First-principles data

monoclinic Cu₂CdGeTe₃S (space group Cm), antimony dopant on a germanium site / r2SCAN+rVV10 with HSE06 band edges / emission bandwidth at 300 K for hole capture by a center of charge 0 0.19 eV
Sn5(BF4)F9 (space group P21/c), In on Sn's site, site 4e at 0.38 0.16 1.0 / r2SCAN+rVV10 with HSE06 band edges / emission linewidth at 300 K for electron capture by the 0 charge state 0.76 eV
4H-SiC, magnesium dopant on a silicon site, 2a position with (x, y, z) = (0, 0, 0) / HSE06 / emission linewidth at 300 K for electron capture by the -1 charge state 0.39 eV
triclinic ZnIn₂Se₂S₂ (space group P1), magnesium dopant on an indium site, 1a position with (x, y, z) = (0.5, 0.49, 0.0) / r2SCAN+rVV10 with HSE06 band edges (remark: further charges may be stable) / emission linewidth at 300 K for electron capture by the 0 charge state 0.38 eV
CaTe2 (space group Pa-3), O on Te's site / r2SCAN+rVV10 with HSE06 band edges / emission bandwidth at 300 K for hole capture by a center of charge -2 0.37 eV
triclinic AgBi₃O₂(PO₄)₂ (space group P1), bismuth-on-silver antisite / r2SCAN with HSE06 band edges (remark: further charges may be stable) / emission bandwidth at 300 K for hole capture by a center of charge +1 0.67 eV
monoclinic ordered In₁.₇₅Ga₀.₂₅O₃ (space group C2/c), magnesium dopant on a gallium site / r2SCAN with HSE06 band edges / emission linewidth at 300 K for electron capture by the 0 charge state 0.59 eV
PdTiO4 (space group I41md), O vacancy, site 8b at 0 0.3 0.5 / r2SCAN with HSE06 band edges (remark: further charges may be stable) / emission bandwidth at 300 K for hole capture by a center of charge 0 0.40 eV
orthorhombic La(CN₂)F (space group Cmcm), missing lanthanum atom / r2SCAN with HSE06 band edges (remark: further charges may be stable) / emission linewidth at 300 K for electron capture by the -2 charge state 0.57 eV
antiperovskite K₃OI, missing oxygen atom / r2SCAN+rVV10 with HSE06 band edges (remark: further charges may be stable) / emission linewidth at 300 K for electron capture by the +2 charge state 0.40 eV
double perovskite Ba₂DySbO₆, silicon dopant on an antimony site / r2SCAN with HSE06 band edges (remark: further charges may be stable) / emission linewidth at 300 K for electron capture by the 0 charge state 0.70 eV
Li6NBr3 (space group Ibca), Li vacancy, site 16f at 0.11 0.11 0.46 / r2SCAN with HSE06 band edges / emission linewidth at 300 K for electron capture by the 0 charge state 0.53 eV
Mg3ZnTe4 (space group P-43m), Te on Zn's site / r2SCAN+rVV10 with HSE06 band edges / emission bandwidth at 300 K for hole capture by a center of charge -1 0.50 eV
CsCdBr3 (space group P63/mmc), Cd on Cs's site / r2SCAN+rVV10 with HSE06 band edges / emission bandwidth at 300 K for hole capture by a center of charge 0 0.59 eV
monoclinic CaMgGe₂O₆ (space group C2/c), missing germanium atom / r2SCAN with HSE06 band edges / emission bandwidth at 300 K for hole capture by a center of charge -1 0.74 eV
monoclinic CaTiGeO₅ (space group C2/c), missing oxygen atom, 4e Wyckoff site, (x, y, z) = (0, 0.07, 0.25) / r2SCAN with HSE06 band edges (remark: further charges may be stable; By its imaginary polar vibration the perfect crystal would distort at 0 K, and these numbers are for the undistorted form) / emission bandwidth at 300 K for hole capture by a center of charge +1 0.69 eV